PBEsol+DMFT predicts that Nb8BC3 (space group C2/m, no. 12) has a coefficient of the T-linear term in the electronic heat capacity of 13.06 mJ/(mol K²).
PBEsol+DMFT gives Ti2ZrHfGe8 (space group Pmm2, no. 25) a coefficient of the T-linear term in the electronic heat capacity of 10.54 mJ/(mol K²).
PBEsol+DMFT gives Pt2SnV2Se10 (space group Cm, no. 8) a coefficient of the T-linear term in the electronic heat capacity of 70.53 mJ/(mol K²).
PBEsol+DMFT gives LaFeCo (space group Imma) (on the lattice of ScFeCo) a coefficient of the T-linear term in the electronic heat capacity of 36.54 mJ/(mol K²).
PBEsol+DMFT gives infinite-layer NiLaO2 (-2.4% equibiaxial strain in (001), other strain components zero) a coefficient of the T-linear term in the electronic heat capacity of 17.608 mJ/(mol K²).
PBEsol+DMFT predicts that NbPt (space group Pm-3m) has a coefficient of the T-linear term in the electronic heat capacity of 8.574 mJ/(mol K²).
PBEsol+DMFT gives MnB2 (space group P63/mmc, no. 194) (with the lattice vectors of WB2) a coefficient of the T-linear term in the electronic heat capacity of 25.209 mJ/(mol K²). Measurements on unstrained MnB2 (P6/mmm) find a Sommerfeld coefficient of 2.799 mJ/(mol K²).
PBEsol+DMFT predicts that NbCo2 (space group Fd-3m) has a coefficient of the T-linear term in the electronic heat capacity of 13.974 mJ/(mol K²). Experiment gives NbCo2 (Fd-3m) a Sommerfeld coefficient of 18.9 mJ/(mol K²) (MgCu2 type).
PBEsol+DMFT gives the (11-20) surface plane of Ga2NbZr3C2 (space group P3m1, no. 156) (film thickness 4.9 Å) a coefficient of the T-linear term in the electronic heat capacity of 11.360 mJ/(mol K²).
PBEsol+DMFT gives Ag3Ti (space group P63/mmc, no. 194) ((0001) in-plane biaxial strain of -2%) a coefficient of the T-linear term in the electronic heat capacity of 19.040 mJ/(mol K²).
PBEsol+DMFT gives W3Ta2Ti (space group Amm2, no. 38) a coefficient of the T-linear term in the electronic heat capacity of 14.850 mJ/(mol K²).
PBEsol+DMFT predicts that Co2GaSc (space group I4/mmm, no. 139) has a coefficient of the T-linear term in the electronic heat capacity of 1.840 mJ/(mol K²).